{"formula": "LaBS3O12", "sg": "C2/c", "xc": "r2SCAN meta-GGA", "average Bader volume per La atom [Å3]": 18.2, "average Bader volume per B atom [Å3]": 1.1, "average Bader volume per S atom [Å3]": 3.4, "average Bader volume per O atom [Å3]": 15.5}
{"formula": "Ra2PCl", "sg": "R-3m, No. 166", "xc": "r2SCAN+rVV10", "average Bader volume per Ra atom [Å3]": 34.9, "average Bader volume per P atom [Å3]": 44.9, "average Bader volume per Cl atom [Å3]": 37.7}
{"formula": "C9H16N2O3", "sg": "P-1, No. 2", "xc": "r2SCAN+rVV10", "average Bader volume per C atom [Å3]": 8.5, "average Bader volume per H atom [Å3]": 5.6, "average Bader volume per O atom [Å3]": 16.7, "average Bader volume per N atom [Å3]": 10.9}
{"formula": "ScCuSn2", "sg": "Cmcm, No. 63", "xc": "r2SCAN meta-GGA", "average Bader volume per Sc atom [Å3]": 14.1, "average Bader volume per Cu atom [Å3]": 17.4, "average Bader volume per Sn atom [Å3]": 27.2}
{"formula": "calcium monoaluminate-II", "xc": "r2SCAN meta-GGA", "average Bader volume per Ca atom [Å3]": 12.5, "average Bader volume per Al atom [Å3]": 3.5, "average Bader volume per O atom [Å3]": 17.0}
{"formula": "Y4NiB14", "sg": "P4/mnc, No. 128", "xc": "r2SCAN meta-GGA", "average Bader volume per Y atom [Å3]": 13.2, "average Bader volume per Ni atom [Å3]": 10.6, "average Bader volume per B atom [Å3]": 9.5}
{"formula": "C14H9ClN4O5S", "sg": "P-1", "xc": "r2SCAN+rVV10", "average Bader volume per C atom [Å3]": 9.8, "average Bader volume per H atom [Å3]": 4.9, "average Bader volume per O atom [Å3]": 15.6, "average Bader volume per N atom [Å3]": 10.3, "average Bader volume per S atom [Å3]": 30.8, "average Bader volume per Cl atom [Å3]": 28.4}
{"formula": "SmFeSb3", "sg": "Pbcm", "xc": "r2SCAN meta-GGA", "average Bader volume per Sm atom [Å3]": 19.8, "average Bader volume per Fe atom [Å3]": 13.3, "average Bader volume per Sb atom [Å3]": 29.5}